{"formula": "wurtzite-stannite Cu2MnSiS4", "xc": "r²SCAN", "volume of the unit cell [Å³]": 294.2, "number of formula units Z": 2, "volume per atom [Å³]": 18.39}
{"formula": "InAgOTe", "sg": "P3m1, No. 156", "xc": "r2SCAN+D3(BJ)-ATM", "unit cell volume [Å³]": 89.29, "number of atoms in the cell": 4, "volume per atom [Å³]": 22.32}
{"formula": "GdO2H", "sg": "R-3m", "xc": "GGA-PBE", "cell volume V (hexagonal axes, Z = 3) [Å³]": 155.4, "volume per atom [Å³]": 12.95}
{"formula": "CaCoO3", "sg": "Pnma, No. 62", "xc": "r²SCAN", "cell volume (Z = 4) [Å³]": 200.8, "volume per atom [Å³]": 10.04}
{"formula": "Ruddlesden-Popper Rb3Cd2Cl7", "xc": "r2SCAN+rVV10", "cell volume (24 atoms) [Å³]": 704.4}
{"formula": "L12 Fe3Ga", "xc": "r²SCAN", "cell volume V [Å³]": 48.87, "number of formula units Z": 1, "volume per atom [Å³]": 12.22}
{"formula": "Mg3Cd2HgS6", "sg": "P3m1", "xc": "B3PW91", "conventional cell volume [Å³]": 292.3, "number of atoms in the cell": 12}
{"formula": "YRu2P2", "sg": "I4/mmm", "xc": "BEEF-vdW", "unit-cell volume [Å³]": 157.1, "number of formula units Z": 2}
{"formula": "CaSnPbCl6", "sg": "P312, No. 149", "xc": "GGA-PBEsol", "unit cell volume [Å³]": 263.0, "number of formula units Z": 1}
{"formula": "Zn4SO3", "sg": "P-43m, No. 215", "xc": "MACE-MPA-0 (machine-learned potential)", "unit cell volume (8 atoms) [Å³]": 111.9, "volume per atom [Å³]": 13.99}
{"formula": "LiCuP2", "sg": "C2/m, No. 12", "xc": "r²SCAN", "unit cell volume (Z = 2) [Å³]": 142.3, "volume per atom [Å³]": 17.79}
{"formula": "Na2IrN", "sg": "P-3m1, No. 164", "xc": "r²SCAN", "conventional cell volume [Å³]": 70.32, "number of atoms in the cell": 4, "volume per atom [Å³]": 17.58}
{"formula": "rock-salt ZrN", "sg": "Fm-3m", "xc": "rev-vdW-DF2", "conventional cell volume [Å³]": 97.06, "number of atoms in the cell": 8}
{"formula": "TiSi4C5", "sg": "I-4m2, No. 119", "xc": "GGA-PBEsol", "volume of the unit cell (20 atoms) [Å³]": 216.8, "volume per atom [Å³]": 10.84}
{"formula": "ZrHg3Cd5", "sg": "P31m, No. 157", "xc": "r2SCAN+rVV10", "conventional cell volume [Å³]": 194.7, "number of formula units Z": 1}
{"formula": "KPaO3", "sg": "Pm-3m", "xc": "r²SCAN", "unit-cell volume [Å³]": 82.65, "number of atoms in the cell": 5, "volume per atom [Å³]": 16.53}
{"formula": "CuMgInTe3", "sg": "I-42d, No. 122", "xc": "r2SCAN+rVV10", "volume of the unit cell (Z = 8) [Å³]": 1487}
{"formula": "IrPTe", "sg": "P213, No. 198", "xc": "HSE", "volume of the unit cell (12 atoms) [Å³]": 218.9}
{"formula": "HfRh2Pd", "sg": "P4/mmm", "xc": "r2SCAN-L", "unit-cell volume [Å³]": 61.91, "number of atoms in the cell": 4}
{"formula": "Sn2Ge2Te3", "sg": "R-3m", "xc": "r²SCAN", "volume of the conventional unit cell (hexagonal axes, Z = 3) [Å³]": 663.8}
{"formula": "Au2HPS4", "sg": "P1, No. 1", "xc": "WC", "unit cell volume [Å³]": 171.9, "number of formula units Z": 1}
{"formula": "3R-molybdenum ditelluride", "xc": "rev-vdW-DF2", "unit cell volume (hexagonal axes, 9 atoms) [Å³]": 229.3}
{"formula": "YCo2Sn", "sg": "Fm-3m, No. 225", "xc": "r2SCAN+rVV10", "volume of the conventional unit cell [Å³]": 261.5, "number of atoms in the cell": 16, "volume per atom [Å³]": 16.35}
{"formula": "dhcp aluminum", "xc": "GGA-PBEsol", "unit cell volume [Å³]": 64.98, "number of atoms in the cell": 4}